r2SCAN meta-GGA run on MgIrAl2 [Cmcm] finished: interband ε2 (3 eV) = 11, interband ε2 (5 eV) = 6.7
r2SCAN meta-GGA run on La2Ir4GaSi3 [P-4m2] finished: interband ε2 (3 eV) = 13, interband ε2 (5 eV) = 7.7
r2SCAN meta-GGA run on Zr2Ni3 [Fdd2] finished: interband ε2 (0.5 eV) = 89, interband ε2 (0.75 eV) = 56, interband ε2 (1 eV) = 39, interband ε2 (1.25 eV) = 37, interband ε2 (1.5 eV) = 32, interband ε2 (2 eV) = 30
r2SCAN meta-GGA run on Ca2Ir2P [C2/c] finished: interband ε2 (0.5 eV) = 34, interband ε2 (0.75 eV) = 32, interband ε2 (1 eV) = 20, interband ε2 (1.25 eV) = 15, interband ε2 (1.5 eV) = 13, interband ε2 (2 eV) = 12
r2SCAN meta-GGA run on Sr2Ir4AlSi3 [P-4m2] finished: interband ε2 (3 eV) = 13, interband ε2 (5 eV) = 5.4
r2SCAN meta-GGA run on Y5ScS6 [C2/m] finished: interband ε2 (3 eV) = 1.1, interband ε2 (5 eV) = 3.3
r2SCAN meta-GGA run on Ca2SnGe [Amm2] finished: interband ε2 (0.5 eV) = 4.8, interband ε2 (0.75 eV) = 5.6, interband ε2 (1 eV) = 6.4, interband ε2 (1.25 eV) = 3.8, interband ε2 (1.5 eV) = 6.0, interband ε2 (2 eV) = 11
r2SCAN meta-GGA run on ScPdZnGa [F-43m] finished: interband ε2 (3 eV) = 10, interband ε2 (5 eV) = 11
r2SCAN meta-GGA run on Ca2Ag3GaAl4 [P-4m2] finished: interband ε2 (3 eV) = 12, interband ε2 (5 eV) = 4.3
r2SCAN meta-GGA run on WMoNi2P4 [P-6m2] finished: interband ε2 (3 eV) = 17, interband ε2 (5 eV) = 12
r2SCAN meta-GGA run on Ca2Cu2Ge3 [Cmcm] finished: interband ε2 (0.5 eV) = 22, interband ε2 (0.75 eV) = 19, interband ε2 (1 eV) = 16, interband ε2 (1.25 eV) = 12, interband ε2 (1.5 eV) = 9.4, interband ε2 (2 eV) = 12
r2SCAN meta-GGA run on Mn3Si [Fm-3m] finished: interband ε2 (0.5 eV) = 44, interband ε2 (0.75 eV) = 28, interband ε2 (1 eV) = 28, interband ε2 (1.25 eV) = 23, interband ε2 (1.5 eV) = 12, interband ε2 (2 eV) = 12
r2SCAN meta-GGA run on TiTaZn2 [P4/mmm] finished: interband ε2 (3 eV) = 16, interband ε2 (5 eV) = 6.0
r2SCAN+rVV10 run on AsTe [Fm-3m] finished: interband ε2 (3 eV) = 2.0, interband ε2 (5 eV) = 0.35
r2SCAN meta-GGA run on Pd3Cu12Au [P4/mmm] finished: interband ε2 (3 eV) = 9.0, interband ε2 (5 eV) = 5.3
r2SCAN meta-GGA run on Mn2CoNi [P4/mmm] finished: interband ε2 (3 eV) = 19, interband ε2 (5 eV) = 8.2
r2SCAN+rVV10 run on BaZnInBi2 [C2/m] finished: interband ε2 (3 eV) = 17, interband ε2 (5 eV) = 5.4
r2SCAN meta-GGA run on V6WCo [Pm-3] finished: interband ε2 (3 eV) = 19, interband ε2 (5 eV) = 13
r2SCAN meta-GGA run on TiFeCuGa [F-43m] finished: interband ε2 (3 eV) = 17, interband ε2 (5 eV) = 9.9
r2SCAN meta-GGA run on Rb3Cu8Se6 [C2/m] finished: interband ε2 (3 eV) = 3.6, interband ε2 (5 eV) = 5.7
r2SCAN meta-GGA run on Ba2Au4InAl3 [P-4m2] finished: interband ε2 (3 eV) = 5.7, interband ε2 (5 eV) = 6.2
r2SCAN meta-GGA run on CuAgAu4 [Cmmm] finished: interband ε2 (3 eV) = 6.3, interband ε2 (5 eV) = 4.6
r2SCAN meta-GGA run on Sr2Pd4CuGe3 [P-4m2] finished: interband ε2 (3 eV) = 7.2, interband ε2 (5 eV) = 5.4
r2SCAN meta-GGA run on YZr2Ag [P4mm] finished: interband ε2 (0.5 eV) = 61, interband ε2 (0.75 eV) = 45, interband ε2 (1 eV) = 45, interband ε2 (1.25 eV) = 39, interband ε2 (1.5 eV) = 33, interband ε2 (2 eV) = 19